- IrPdGe2 (Pmc21, No. 26): r²SCAN bare Drude plasma energy 3.67 eV, smallest principal Drude plasma energy ħω_p 2.58 eV, position of the lowest plasmon resonance 19.31 eV, absorptance averaged over the solar spectrum in the opaque limit 48 %, daylight transmission at 10 nm thickness 22 %, width of the hyperbolic region 0.00 eV